monoclinic WBaF7 (P21/m) by r2SCAN+U → average atomic basin volume of barium from Bader analysis 23.5 Å^3, average atomic basin volume of tungsten from Bader analysis 9.4 Å^3, average atomic basin volume of fluorine from Bader analysis 13.8 Å^3
triclinic CsSb2Br7 (P-1) by r2SCAN+rVV10 → cesium 5p occupation number per atom 6.0, VBM-referenced center of mass of the occupied Cs 5p partial DOS -6.97 eV, antimony 5s occupation number per atom 1.9, VBM-referenced center of mass of the occupied Sb 5s partial DOS -7.48 eV, antimony 5p occupation number per atom 2.2, bromine 4p occupation number per atom 5.4
tetragonal Al4Ta2Ca (I4/mmm) by DFT (r2SCAN) → cell volume per atom 18.7 Å³ per atom
Y2Zn5Sn (Cmcm) by DFT (r2SCAN) → tin 5p occupation number per atom 3.6, occupied Sn 5p band centre relative to EF -2.52 eV
tetragonal NiCo3Mn4 (I4/mmm) by DFT (r2SCAN) → N_3d(EF) of Mn in states/(eV·Mn atom) 0.67, N_3d(EF) of Co in states/(eV·Co atom) 0.90, N_3d(EF) of Ni in states/(eV·Ni atom) 0.22
orthorhombic In5MgSc2 (Pbam) by DFT (r2SCAN) → resistivity–mean free path product along the worst axis 20.4 ×10⁻¹⁶ Ω m²
orthorhombic Pt2PdMgO6 (Cmmm), at T = 300 K by DFT (r2SCAN) → cubic-to-harmonic force ratio in percent at classical thermal displacements 12, % of heat-carrying phonon scattering from 4ph processes 8, coherences' conductivity κC as a percentage of total lattice thermal conductivity 1
monoclinic BiInMg2 (P21/m) by r2SCAN+rVV10 → density of states at the Fermi level with spin-orbit coupling 0.26 per eV per atom